Q: What does r2SCAN with HSE06 band edges give for a vanadium-site vacancy in AlVO4 (aluminum vanadate) (space group P-1, triclinic) (site multiplicity 2, Wyckoff letter i, coordinates 0.0, 0.5, 0.76) (remark: further charges may be stable)?
A: The ZPL for capture of a valence-band hole (initial charge state 0) is 2.42 eV and the structural relaxation energy after a defect of charge 0 captures a hole is 2.05 eV.

Task: estimate the DFT (r2SCAN) result for Zn3TeO6 (zinc orthotellurate) (space group C2/c, monoclinic).
Answer: C44 73.3 GPa, C55 43.2 GPa, C66 30.7 GPa, C15 -2.2 GPa, C25 16.0 GPa and C35 -22.0 GPa